Mg2MnGeO6 in R3 | r2SCAN+U | cell volume (hexagonal axes, Z = 3) 283.5 Å³ | volume per atom 9.450 Å³
tetragonal RuRh$_{9}$Pt$_{2}$ in P4/mmm | r2SCAN | cell volume 167.4 Å³ | number of atoms in the cell 12
Ti7IrSi8 in Pm | PBEsol | cell volume (Z = 1) 229.4 Å³
tetragonal HgCd$_{2}$S$_{3}$ in I-4m2 | r2SCAN | cell volume 308.3 Å³ | number of atoms in the cell 12